Simulation summary

2H beta-GaSe, 2D sheet, 1L; DFT-LDA; cleaving energy: 0.15 J/m^2
Bi2BrI5 in Cm, 2D sheet, 2 monolayers; PBE+D3(BJ); cleaving energy: 0.20 J/m^2
beta-InSe, 2D sheet, 2 monolayers; PBE+D3(BJ); cleaving energy: 0.30 J/m^2
Bi3SbTe6 in Pm, 2D sheet, 1L; PET-MAD-S 1.6+D3(BJ) (machine-learned potential); cleaving energy: 0.34 J/m^2
tetragonal BaSnF4, 2D sheet, 2 monolayers; PBE+D3(BJ); cleaving energy: 0.27 J/m^2
CaCdBr4 in C2/m, sheet, 2 layers; PBE+D3(BJ); cleaving energy: 0.20 J/m^2
LaOBiS2 in P4/nmm, 2D sheet, 1L; PBE+D3(BJ); cleaving energy: 0.70 J/m^2
HfTe2 in P-3m1, 2D sheet, 3 monolayers; PBE+D3(BJ); cleaving energy: 0.54 J/m^2